Computed values

r2SCAN+SOC gives electrons in C10H14CdN4O4 (P-1) a maximum S²σ/τ at 300 K of 7.3 ×10¹⁰ W/(m K² s), a maximum S²σ/τ at 600 K of 11 ×10¹⁰ W/(m K² s) and a maximum S²σ/τ at 900 K of 14 ×10¹⁰ W/(m K² s). HSE06+SOC gives conduction-band electrons in NbCu2AgSe4 (P-42m) a maximum S²σ/τ at 300 K of 11 ×10¹⁰ W/(m K² s), a maximum S²σ/τ at 600 K of 26 ×10¹⁰ W/(m K² s) and a maximum S²σ/τ at 900 K of 35 ×10¹⁰ W/(m K² s). HSE06+SOC predicts that electrons in hexagonal Na3P (P63/mmc) has a maximum S²σ/τ at 300 K of 1.4 ×10¹⁰ W/(m K² s), a maximum S²σ/τ at 600 K of 3.9 ×10¹⁰ W/(m K² s) and a maximum S²σ/τ at 900 K of 7.1 ×10¹⁰ W/(m K² s). HSE06+SOC gives positive charge carriers (holes) in ZnBaOS (Cmcm) a maximum S²σ/τ at 300 K of 4.8 ×10¹⁰ W/(m K² s), a maximum S²σ/τ at 600 K of 12 ×10¹⁰ W/(m K² s) and a maximum S²σ/τ at 900 K of 25 ×10¹⁰ W/(m K² s). r2SCAN+SOC gives conduction-band electrons in RhScF6 (R-3) a maximum S²σ/τ at 300 K of 36 ×10¹⁰ W/(m K² s), a maximum S²σ/τ at 600 K of 55 ×10¹⁰ W/(m K² s) and a maximum S²σ/τ at 900 K of 60 ×10¹⁰ W/(m K² s). HSE06+SOC predicts that conduction-band electrons in Sr3SiO5 (I4/mcm) has a maximum S²σ/τ at 300 K of 7.5 ×10¹⁰ W/(m K² s), a maximum S²σ/τ at 600 K of 23 ×10¹⁰ W/(m K² s) and a maximum S²σ/τ at 900 K of 37 ×10¹⁰ W/(m K² s). r2SCAN+SOC predicts that positive charge carriers (holes) in AlGaP2 (P-4m2) has a maximum S²σ/τ at 300 K of 18 ×10¹⁰ W/(m K² s), a maximum S²σ/τ at 600 K of 51 ×10¹⁰ W/(m K² s) and a maximum S²σ/τ at 900 K of 90 ×10¹⁰ W/(m K² s). r2SCAN+SOC gives conduction-band electrons in Al2SrO4 (Ama2) a maximum S²σ/τ at 300 K of 2.8 ×10¹⁰ W/(m K² s), a maximum S²σ/τ at 600 K of 7.7 ×10¹⁰ W/(m K² s) and a maximum S²σ/τ at 900 K of 14 ×10¹⁰ W/(m K² s).